DFT results

- SrPt₂As₂ (space group #14): hybrid DFT (HSE06) magnetic moment 0.00 μB/formula unit
- La₄NiRh₃ (space group #25): DFT (r2SCAN) net magnetic moment 0.00 μB/formula unit
- FeZn3 (space group R-3m): DFT (r2SCAN) magnetic moment 0.00 μB/formula unit
- CdAlSbS (space group #160): HSE06+D3 net moment per formula unit 0.00 μB
- LiCa₃OsO₆ (space group #167): BEEF-vdW (remark: in its own antiferromagnetic order) net moment 0.00 μB/formula unit
- Cs4CuO3 (space group Immm): r²SCAN+rVV10 total spin moment 0.00 μB per formula unit
- Ba₇Ca₁₆BeBr₄₈ (space group #157): DFT (r2SCAN) magnetic moment 0.00 μB per formula unit
- CuNi₃O₄ (space group #91): r²SCAN+U+rVV10 total spin moment 0.00 μB/formula unit
- MnVOF₅ (space group #144): DFT (r2SCAN) (remark: another spin order may be lower) total magnetic moment per formula unit 5.00 μB
- LiCu₂Be₃ (space group #191): DFT (PBE) net magnetic moment 0.00 μB per formula unit
- Mg₂CoCl₆ (space group #162): r²SCAN+U+rVV10 total magnetic moment per formula unit 0.00 μB
- HfMn₃ (space group #156): DFT (r2SCAN) total spin moment 0.00 μB/formula unit
- NbIrCo₂ (space group #40): DFT (r2SCAN) (remark: other calculations of this phase find no net moment) magnetic moment per formula unit 1.84 μB
- KMn2P2 (space group I4/mmm): hybrid DFT (HSE06) magnetic moment 0.00 μB/formula unit
- MgMn(CO3)2 (space group R-3): r²SCAN+U total magnetic moment per formula unit 0.00 μB
- MgAl₃SiP₅ (space group #20): r²SCAN+rVV10 net magnetisation 0.00 μB per formula unit
- Y₃Te₂Se₂ (space group #12): r²SCAN+rVV10 total magnetic moment 0.00 μB per formula unit
- Lu4O5 (space group C2): DFT (r2SCAN) total spin moment per formula unit 0.00 μB
- LiSiON (space group R3m): hybrid DFT (HSE06) magnetic moment per formula unit 0.00 μB
- Y₄ZnI₅ (space group #12): r²SCAN+rVV10 magnetic moment 0.00 μB per formula unit
- MgLa₂IrO₆ (space group #14): DFT (r2SCAN) (remark: other calculations of this phase find no net moment) total magnetic moment per formula unit 1.0 μB
- CuGaO₂ (space group #156): DFT (r2SCAN) magnetic moment 0.19 μB per formula unit
- CaCo₂Si₂ (space group #139): DFT (r2SCAN) total spin moment per formula unit 0.00 μB
- OsB (space group #187): DFT (PBEsol) net moment 0.00 μB/formula unit